formula, space group, method, result
gallium (Ga), "C2/m, no. 12", r2SCAN meta-GGA, interband ε2 (0.5 eV) 70; interband ε2 (0.75 eV) 46; interband ε2 (1 eV) 40; interband ε2 (1.25 eV) 47; interband ε2 (1.5 eV) 39; interband ε2 (2 eV) 36
Y3Al4Si6, "P-3m1, no. 164", r2SCAN meta-GGA, interband ε2 (3 eV) 17; interband ε2 (5 eV) 11
TiVMoPt, "F-43m, no. 216", r2SCAN meta-GGA, interband ε2 (3 eV) 27; interband ε2 (5 eV) 9.5
La4ScGa5, "P4/mmm, no. 123", r2SCAN meta-GGA, interband ε2 (0.5 eV) 49; interband ε2 (0.75 eV) 49; interband ε2 (1 eV) 42; interband ε2 (1.25 eV) 34; interband ε2 (1.5 eV) 32; interband ε2 (2 eV) 26